First-principles data

[r²SCAN+rVV10] tetragonal NbAs(001) on tetragonal ZrO₂(001): smallest cross-interface atomic separation = 2.06 Å